{"formula": "RbF·H2O", "sg": "No. 62", "case": "valence-band holes", "xc": "r2SCAN + SOC", "remark": "The holes are so heavy that they may hop rather than move in bands, which the calculation assumes", "Seebeck coefficient at 600 K and a carrier concentration of 1e+18 cm⁻³ [uV/K]": 863, "Seebeck coefficient at 600 K and a carrier concentration of 1e+19 cm⁻³ [uV/K]": 665, "Seebeck coefficient at 600 K and a carrier concentration of 1e+20 cm⁻³ [uV/K]": 466, "Seebeck coefficient at 600 K and a carrier concentration of 1e+21 cm⁻³ [uV/K]": 267}